crystal	symmetry	case	functional	result
Ta$_{5}$W$_{2}$	R$\bar{3}$m	-	DFT (PBEsol)	lowest zone-center optical phonon frequency (negative if imaginary) 110.0 cm^-1; ab-plane electron-phonon resistivity at 300 K 11.44 μΩ-cm; c-axis resistivity due to electron-phonon scattering at 300 K 13.24 μΩ-cm; electron-phonon coupling constant λ 0.558; electronic mean free path at T = 300 K 6.166 nm
Ni$_{12}$InSb$_{3}$	P4/mmm	-	DFT (r2SCAN)	mean Bader atomic volume of nickel 11.5 Å^3; mean Bader atomic volume of indium 14.2 Å^3; mean Bader atomic volume of antimony 16.1 Å^3
CdGeAsP	Cc	Li on Cd's site	hybrid DFT (HSE06)	acceptor ionization energy (0/−1) 0.01 eV; (0/−1) defect level below the bottom of the conduction band 1.01 eV
buetschliite (K$_{2}$Ca(CO$_{3}$)$_{2}$)	-	p-type conduction	HSE06 + spin-orbit coupling	Seebeck coefficient (1e+18 cm⁻³ doping, 300 K) 638 uV/K; Seebeck coefficient (1e+19 cm⁻³ doping, 300 K) 440 uV/K; Seebeck coefficient (1e+20 cm⁻³ doping, 300 K) 247 uV/K; Seebeck coefficient (1e+21 cm⁻³ doping, 300 K) 89 uV/K
Sb2CrS6	C2/m	sheet, 2 layers	rVV10	cleaving energy 0.4 J m-2
DyOs2	P63/mmc	-	DFT (r2SCAN)	E$_{form}$ -0.4 eV per atom
LaZnCd	P6$_{3}$/mmc	-	DFT (LDA)	aggregate shear-wave velocity V$_{S}$ 1.871 km s⁻¹; θ$_{D}$^el 218.5 K
P4/nmm WO3(001) on Pna21 CdP2(100)	-	-	r²SCAN+rVV10 with HSE06 band edges	VBM of WO$_{3}$ relative to CdP$_{2}$ -2.01 eV; CBM of WO$_{3}$ relative to CdP$_{2}$ -2.46 eV